Simulation summary

In the lab, CeCo12B6 (R-3m) shows a saturation moment per atom of 0.24 μB (4 K, at 2 T). Within r2SCAN, CeCo12B6 (R-3m) is found to have a magnetic moment of 0.47 μB per atom.
Within r2SCAN, cubic ZnNpF<sub>6</sub> (Fm-3m) is found to have a magnetic moment of 0.38 μB per atom.
Within r2SCAN, hexagonal ScZrNi<sub>2</sub>Si<sub>2</sub> (P-6m2) is found to have a magnetic moment of 0.00 μB per atom.
Within r2SCAN, monoclinic Ca<sub>3</sub>Ag<sub>4</sub>I<sub>10</sub> (C2/m) is found to have a magnetic moment of 0.00 μB per atom.